DFT results

With r2SCAN, we obtain for BaZn$_{3}$O$_{4}$ [#179] a volume of the unit cell of 679.7 Å³ and a number of atoms in the cell of 48.
With optPBE-vdW, we obtain for SrCaAg [#107] a volume of the unit cell of 204.3 Å³ and a number of atoms in the cell of 6.
Calculations on Nb3In [Cmmm] with MS-B86bl yield a volume of the unit cell of 149.8 Å³, a number of formula units Z of 2 and a volume per atom of 18.73 Å³.
With r2SCAN, we obtain for CaFe$_{2}$S$_{4}$ [#87] a volume of the unit cell (14 atoms) of 312.5 Å³ and a volume per atom of 22.32 Å³.
Calculations on Ag$_{3}$AsS$_{4}$ [#31] with PET-MAD-S 1.6+D3(BJ) (machine-learned potential) yield a volume of the unit cell of 347.4 Å³, a number of formula units Z of 2 and a volume per atom of 21.72 Å³.
With PBEsol, we obtain for InAlPSb [#25] a volume of the unit cell of 107.9 Å³ and a number of formula units Z of 1.
With r2SCAN, we obtain for YMnPt [P4/nmm] a volume of the unit cell of 121.3 Å³ and a number of atoms in the cell of 6.
Calculations on rock-salt MgS [Fm-3m] with PBE+D3(BJ) yield a volume of the unit cell of 139.7 Å³ and a number of atoms in the cell of 8.
With r2SCAN, we obtain for Nb$_{2}$V$_{2}$GeSi [#99] a volume of the unit cell (6 atoms) of 89.94 Å³.
With r2SCAN, we obtain for Pt$_{2}$Ge$_{3}$SeTe$_{4}$ [#44] a volume of the unit cell of 461.7 Å³ and a number of formula units Z of 2.
Calculations on WNi$_{7}$ [#187] with PBEsol yield a volume of the unit cell of 87.63 Å³ and a number of formula units Z of 1.
With PBEsol, we obtain for Fe$_{3}$Ni [#225] a volume of the unit cell (Z = 4) of 177.5 Å³.